Al$_{2}$RuSc$_{3}$ [#123] by DFT (r2SCAN) => resistivity times mean free path along worst axis 22.0 ×10⁻¹⁶ Ω m²
Y$_{8}$P$_{3}$NSe$_{3}$ [#166] by DFT (r2SCAN) => resistivity times mean free path along worst axis 38.0 ×10⁻¹⁶ Ω m²
ScY$_{6}$La [#123] by DFT (r2SCAN) => resistivity times mean free path along worst axis 154 ×10⁻¹⁶ Ω m²
AuSnGeTe3 [P21/m] by r2SCAN+rVV10 => resistivity times mean free path along worst axis 57.5 ×10⁻¹⁶ Ω m²